First-principles data

Task: estimate the LDA result for chalcopyrite GaAlP2.
Answer: unit cell volume 320.3 Å³ and number of formula units Z 4

Task: estimate the BLYP result for ordered Ga0.5Al0.5BP2 (space group #6).
Answer: unit cell volume 134.8 Å³, number of atoms in the cell 8 and volume per atom 16.85 Å³

Q: What does BLYP give for Mg2HgPb (space group #225)?
A: The unit cell volume (Z = 4) is 397.5 Å³ and the volume per atom is 24.85 Å³.

Task: estimate the SevenNet-l3i5 (machine-learned potential) result for Cd2TaNbO7 (space group #8).
Answer: unit-cell volume (Z = 2) 354.2 Å³

Task: estimate the PET-OMAD-S (machine-learned potential) result for GeSiO4 (space group #14).
Answer: cell volume 103.3 Å³, number of formula units Z 2 and volume per atom 8.610 Å³

Task: estimate the r²SCAN result for Zn2GaNO2 (space group #36).
Answer: conventional cell volume 282.5 Å³ and number of atoms in the cell 24

Task: estimate the SevenNet-l3i5 (machine-learned potential) result for Hf2MnB2 (space group #127).
Answer: volume of the unit cell (Z = 2) 125.1 Å³

Task: estimate the SevenNet-0+D3(BJ) (machine-learned potential) result for β-GaS.
Answer: unit-cell volume 169.5 Å³ and number of atoms in the cell 8

Q: What does r2SCAN+rVV10 give for C16H10F4O2S2 (space group #15)?
A: The volume of the unit cell is 1478 Å³, the number of formula units Z is 4 and the volume per atom is 10.87 Å³.

Q: What does LDA give for MgPbO2I2 (space group #25)?
A: The unit-cell volume is 136.9 Å³ and the number of formula units Z is 1.

Task: estimate the r²SCAN result for YBe2 (space group #191).
Answer: cell volume V (Z = 1) 50.52 Å³

Task: estimate the PBEsol result for Ga2BNSb2 (space group #44).
Answer: cell volume 214.9 Å³ and number of formula units Z 2

Task: estimate the rVV10 result for 1T-HfSe2 (space group #164).
Answer: unit-cell volume (3 atoms) 77.30 Å³

Task: estimate the PBEsol result for Fe2OS (space group P3m1) (remark: not the ground state; doubtful).
Answer: unit cell volume (Z = 1) 47.14 Å³

Q: What does WC give for KLaSn2O6 (space group #123)?
A: The unit-cell volume (10 atoms) is 133.3 Å³.

Task: estimate the rVV10 result for InAlTe2S (space group #8).
Answer: unit cell volume 603.0 Å³ and number of atoms in the cell 20

Q: What does PET-MAD-S 1.6 (machine-learned potential) give for Hf2Nb2CN3 (space group #166)?
A: The unit-cell volume (hexagonal axes, Z = 3) is 275.0 Å³ and the volume per atom is 11.46 Å³.

Q: What does r2SCANh give for CuCdAlS3 (space group Cm)?
A: The cell volume is 245.4 Å³, the number of formula units Z is 2 and the volume per atom is 20.45 Å³.

Q: What does r²SCAN give for Ba6Mg23 (space group #225)?
A: The cell volume V is 3521 Å³ and the number of formula units Z is 4.

Q: What does PBE give for NiTi3S6 (space group #148)?
A: The unit cell volume (hexagonal axes) is 509.4 Å³, the number of formula units Z is 3 and the volume per atom is 16.98 Å³.

Task: estimate the HSE06 result for LaYCoNiSe6 (space group #146).
Answer: volume of the conventional unit cell (hexagonal axes, 30 atoms) 619.8 Å³ and volume per atom 20.66 Å³

Task: estimate the GFN1-xTB (tight binding) result for WMoSe4 (space group #164) (remark: doubtful: it relaxed to a cell whose proportions differ from the given one's by over 8%).
Answer: volume of the unit cell 231.9 Å³, number of formula units Z 2 and volume per atom 19.33 Å³

Task: estimate the r²SCAN result for Ag2BeSiS4 (space group I-42m).
Answer: volume of the unit cell (16 atoms) 306.1 Å³

Q: What does SevenNet-0 (machine-learned potential) give for TaVCN (space group #160)?
A: The cell volume (hexagonal axes) is 121.7 Å³ and the number of formula units Z is 3.